First-principles data

[r2SCAN+rVV10] AgHfRbTe3 in Cmcm, No. 63: cell volume (24 atoms) = 746.4 Å³
[DFT-r2SCAN] Rh4Sb3Te5 in R3, No. 146: cell volume (hexagonal axes) = 809.3 Å³, number of atoms in the cell = 36
[DFT-PBEsol] Pb2SSe in R-3m, No. 166: cell volume (hexagonal axes) = 323.5 Å³, number of atoms in the cell = 12, volume per atom = 26.96 Å³
[PBE+D3(BJ)] SSeZn2 in P3m1, No. 156: cell volume = 167.9 Å³, number of formula units Z = 2
[rev-vdW-DF2] Re3S2Se4Te2W in Pm, No. 6: cell volume = 254.5 Å³, number of formula units Z = 1, volume per atom = 21.21 Å³
[r2SCAN+rVV10] C8Na in P2/m, No. 10: cell volume (18 atoms) = 194.6 Å³
[DFT-r2SCAN] MoTa3Ti in Cm, No. 8: cell volume (Z = 2) = 172.7 Å³
[DFT-r2SCAN] LiInO2 in I41/amd: cell volume (16 atoms) = 174.5 Å³